Compound  Space group  Functional  Spin contribution to the total magnetic moment with SOC [μB per formula unit]
SnNi$_9$Sc$_2$  P4/mmm  r²SCAN  1.32
Ce$_2$CsTe$_6$  Amm2  r²SCAN+rVV10  0.87
La$_4$CTe  C2/c  r²SCAN  1.00
Rb4Pa3Si4O17  C2/m  r²SCAN  0.84
K$_{2}$ZnPu$_{3}$O$_{12}$  P$\bar{1}$  r²SCAN+U  1.89
Na$_2$OsO$_7$  P2$_1$  r²SCAN  2.00
Ce$_4$N$_2$Te$_2$Se  C2/m  r²SCAN+rVV10  3.81
Sn$_2$AlBa$_3$O$_9$  P-3m1  r²SCAN  1.00
Ga$_3$AuSc$_4$  Pmm2  r²SCAN  0.40
U$_2$I$_6$Br  P1  r²SCAN+U  4.80
Fr4NaHg3F12  Im-3m  r²SCAN  0.94
Mn$_8$Ta$_3$Sc  Cm  r²SCAN  5.38
Sn$_2$CuSc$_6$  P-62m  r²SCAN  4.23